DFT results

trigonal Cs3Ba6Ge2Cl7 in P-31m, no. 162 by r²SCAN => cell volume (18 atoms) 700.7 Å³
Ta2Zr2Ru in I4/mmm by r²SCAN (remark: doubtful: it relaxed to a cell whose proportions differ from the given one's by over 8%) => volume of the unit cell (10 atoms) 196.0 Å³
monoclinic Ge5SSe2Te2 in Cm, no. 8 by PET-OMat-S (machine-learned potential) => unit cell volume 505.6 Å³, number of formula units Z 2, volume per atom 25.28 Å³
orthorhombic Hf2PdZnGe2 in Pmc2_1, no. 26 by r²SCAN => cell volume V (12 atoms) 200.9 Å³
rhombohedral Ca3MgSc3Se8 in R-3m, no. 166 by r²SCAN => conventional cell volume (hexagonal axes, 45 atoms) 1080 Å³
CuPO3F·2H2O in P21/c by r²SCAN+U+rVV10 => conventional cell volume 480.5 Å³, number of atoms in the cell 48, volume per atom 10.01 Å³
RhPtCu4 in P4/mmm by r²SCAN => volume of the conventional unit cell (Z = 1) 75.58 Å³, volume per atom 12.60 Å³
orthorhombic Li4Ag2Al in Cmmm, no. 65 by r²SCAN+rVV10 => unit cell volume 245.1 Å³, number of formula units Z 2, volume per atom 17.51 Å³
monoclinic AlGa2N3 in Cc, no. 9 by GGA-PBEsol => unit cell volume (24 atoms) 265.5 Å³
WO3 in P4/nmm by GGA-PBE => unit-cell volume 114.2 Å³, number of atoms in the cell 8
orthorhombic Ca3Cu3Ga8 in Immm, no. 71 by r²SCAN => cell volume 498.1 Å³, number of atoms in the cell 28
trigonal SiC in P3m1, no. 156 by PET-MAD-S 1.6 (machine-learned potential) => volume of the conventional unit cell (Z = 3) 64.32 Å³, volume per atom 10.72 Å³
monoclinic HSbS2 in C2/m, no. 12 by rVV10 => cell volume 346.3 Å³, number of atoms in the cell 16
tetragonal LaCo2SnSi in I4mm, no. 107 by HSE => unit cell volume 178.9 Å³, number of atoms in the cell 10
rhombohedral Al2SnO(BO3)2 in R-3, no. 148 by r²SCAN+rVV10 => volume of the conventional unit cell (hexagonal axes, Z = 3) 495.7 Å³, volume per atom 13.77 Å³
trigonal Ru3Pt in P-3m1, no. 164 by r²SCAN => unit cell volume 223.5 Å³, number of atoms in the cell 16